{"compound": "amorphous Si3N4", "system": "interstitial Ti, mean over sites", "method": "HSE06", "remark": "this method missed its lab check in oxides; a learned potential made the glass", "vertical CTL (+3 → +2) vs. VBM [eV]": 1.82, "vertical CTL (+3 → +2) depth from the CBM [eV]": 2.39, "vertical CTL (+2 → +3) vs. VBM [eV]": -0.02, "vertical CTL (+2 → +3) depth from the CBM [eV]": 4.23, "vertical CTL (+1 → +2) vs. VBM [eV]": 0.72, "vertical CTL (+1 → +2) depth from the CBM [eV]": 3.48}
{"compound": "amorphous Zr2Al2O7", "system": "interstitial Br, mean over sites", "method": "HSE06", "remark": "this method missed its lab check; a learned potential made the glass", "vertical CTL (+1 → 0) vs. VBM [eV]": 4.70, "vertical CTL (+1 → 0) depth from the CBM [eV]": 0.65, "vertical CTL (0 → -1) vs. VBM [eV]": 3.37, "vertical CTL (0 → -1) depth from the CBM [eV]": 1.91}
{"compound": "glassy Si₄₀N₄₀O₂₀", "system": "Pt substituting for Si, mean over sites", "method": "HSE06", "remark": "this method missed its lab check in oxides; a learned potential made the glass; only 3 of 6 sites gave a value; often inside a band", "vertical CTL (0 → +1) vs. VBM [eV]": -0.26, "vertical CTL (0 → +1) depth from the CBM [eV]": 5.06}
{"compound": "amorphous Al2SiO5", "system": "C on O's site, mean over sites", "method": "HSE06", "remark": "this method missed its lab check; a learned potential made the glass; HSE06 spreads holes too much in silica", "vertical CTL (+2 → +1) vs. VBM [eV]": 4.47, "vertical CTL (+2 → +1) depth from the CBM [eV]": 1.22, "vertical CTL (+1 → 0) vs. VBM [eV]": 4.90, "vertical CTL (+1 → 0) depth from the CBM [eV]": 0.83, "vertical CTL (0 → +1) vs. VBM [eV]": 0.08, "vertical CTL (0 → +1) depth from the CBM [eV]": 5.63}
{"compound": "glassy La₁₈.₁₈Si₁₈.₁₈O₆₃.₆₄", "system": "vanadium substituting for La, mean over sites", "method": "HSE06", "remark": "this method missed its lab check; a learned potential made the glass", "vertical CTL (+2 → +1) vs. VBM [eV]": 2.97, "vertical CTL (+2 → +1) depth from the CBM [eV]": 2.86, "vertical CTL (+1 → +2) vs. VBM [eV]": 0.15, "vertical CTL (+1 → +2) depth from the CBM [eV]": 5.75, "vertical CTL (+1 → 0) vs. VBM [eV]": 4.27, "vertical CTL (+1 → 0) depth from the CBM [eV]": 1.56}
{"compound": "glassy Al₅₀N₅₀", "system": "Au substituting for Al, mean over sites", "method": "HSE06", "remark": "this method missed its lab check in oxides; a learned potential made the glass", "vertical CTL (+1 → 0) vs. VBM [eV]": 1.41, "vertical CTL (+1 → 0) depth from the CBM [eV]": 2.13, "vertical CTL (0 → -1) vs. VBM [eV]": 2.48, "vertical CTL (0 → -1) depth from the CBM [eV]": 1.03, "vertical CTL (-1 → 0) vs. VBM [eV]": 0.55, "vertical CTL (-1 → 0) depth from the CBM [eV]": 2.99}
{"compound": "amorphous HfO2", "system": "C on Hf's site, mean over sites", "method": "HSE06", "remark": "this method missed its lab check; a learned potential made the glass", "vertical CTL (-1 → 0) vs. VBM [eV]": 1.92, "vertical CTL (-1 → 0) depth from the CBM [eV]": 3.70, "vertical CTL (-2 → -1) vs. VBM [eV]": 0.96, "vertical CTL (-2 → -1) depth from the CBM [eV]": 4.67}
{"compound": "glassy Sc₄₀O₆₀", "system": "interstitial Ag atom, mean over sites", "method": "HSE06", "remark": "this method missed its lab check; a learned potential made the glass", "vertical CTL (0 → +1) vs. VBM [eV]": 2.92, "vertical CTL (0 → +1) depth from the CBM [eV]": 2.57, "vertical CTL (0 → -1) vs. VBM [eV]": 4.93, "vertical CTL (0 → -1) depth from the CBM [eV]": 0.56, "vertical CTL (-1 → 0) vs. VBM [eV]": 2.81, "vertical CTL (-1 → 0) depth from the CBM [eV]": 2.68}